We ran r2SCAN meta-GGA on the (111) surface plane of CrRh₃ (#221) (slab thickness = 6.5 Å) and found that its computed energy gap is 0.00 eV.

We ran r2SCAN+rVV10 on C₁₈H₈BrClF₂O₃ (#2) and found that its computed energy gap is 2.21 eV.

We ran HSE06 hybrid DFT on Sr4PbO6 (R-3c) and found that its computed energy gap is 3.55 eV.

We ran DD-r2SCANH on NaLiH6Si4O12 (Cc) and found that its computed energy gap is 9.73 eV.

We ran optB86b-vdW on BaIn₂Ir (#63) and found that its computed energy gap is 0.00 eV.

We ran HSE06 hybrid DFT on AuBa₈Bi₅ (#82) and found that its computed energy gap is 1.02 eV.

When pyroxene Ge₂LiO₆V is calculated with HSE06 hybrid DFT, the computed energy gap is 3.32 eV.

When LuO₄Ta (#13) is calculated with HSE06 hybrid DFT, the computed energy gap is 6.04 eV.

When NbTa₂W₃ (#123) is calculated with r2SCAN meta-GGA, the computed energy gap is 0.00 eV.

We ran r2SCAN+U on NiO₆Ta₂ (#136) and found that its computed energy gap is 3.37 eV.

We ran HISS on C₂H₂N₂S₂ (#61) (at p = 3 GPa) (remark: doubtful: the cells may differ in a second way, such as a distortion that only some of them made, so their differences needn't come from the stated change) and found that its computed energy gap is 4.12 eV.

When YbPtO3 (Cmcm) is calculated with HSE06 hybrid DFT, the computed energy gap is 0.67 eV.

When the (101̄0) surface plane of CdEuSn (#186) (slab thickness = 16.9 Å) is calculated with HISS, the computed energy gap is 0.00 eV.

We ran PBEsol+DMFT on alpha-MoNiO₄ ((001) plane strained biaxially by +0.8%) and found that its computed energy gap is 3.10 eV. When unstrained MoNiO4 (C2/m) is measured, the optical gap is 2.81 eV (powder, UV-Vis diffuse reflectance).

When HgMgTe₂ (#160) is calculated with HSEsol, the computed energy gap is 0.98 eV.

When Nb2FeRh9 (P4/mmm) is calculated with r2SCAN meta-GGA, the computed energy gap is 0.00 eV.

We ran HSE06 hybrid DFT on PS (P21/c) and found that its computed energy gap is 3.15 eV.

When Ca₇Sr₃Zn₄ (#12) is calculated with r2SCAN meta-GGA, the computed energy gap is 0.00 eV.

We ran HSE06 hybrid DFT on CaNi₄O₈ (#166) ((0001) plane strained biaxially by +0.5%) and found that its computed energy gap is 1.49 eV.

When AgCl₄Cs₂Cu (#70) is calculated with r2SCAN+rVV10, the computed energy gap is 2.21 eV.

When Cd₂MgO₅Zn₂ (#160) is calculated with HSE06 hybrid DFT, the computed energy gap is 1.78 eV.

We ran mBEEF on AlScTe₂ (#164) (superlattice, 4/4 stacking) and found that its computed energy gap is 0.00 eV.

We ran HSE06 hybrid DFT on CaInP (P3m1) and found that its computed energy gap is 0.83 eV.

When BaRb₂S₇U₂ (#139) is calculated with HSE06 hybrid DFT, the computed energy gap is 2.02 eV.